Na2Li2ZrO4 [C2/m] was studied in r²SCAN (remark: doubtful), where its m_h* (harmonic average over directions) equals 1.485 mₑ.
rhombohedral CaInI3 [R3m] was studied in AM05 (remark: doubtful), where its m_h* (harmonic average over directions) equals 2.754 mₑ.
Within rev-vdW-DF2, monoclinic WMo2S3Se3 [Cm] is found to have a m_h* (harmonic average over directions) of 0.809 mₑ.
triclinic Al3InGa6P10 [P1] was studied in r2SCAN+D3(BJ), where its m_h* (harmonic average over directions) equals 0.267 mₑ.
Within r2SCAN+D3(BJ), triclinic C4H6N4O3Se2 [P-1] (-0.8% biaxial strain in the (100) plane) (remark: doubtful) is found to have a m_h* (harmonic average over directions) of 5.908 mₑ.
Within r²SCAN, hexagonal KNbTe2 [P6_3/mmc] is found to have a m_h* (harmonic average over directions) of 0.702 mₑ.
trigonal Ca2MgTe3 [P-3m1] was studied in r²SCAN, where its m_h* (harmonic average over directions) equals 0.374 mₑ.
Within rMGGAC, orthorhombic AlGa3AsSb3 [Pmm2] (remark: doubtful) is found to have a m_h* (harmonic average over directions) of 0.219 mₑ.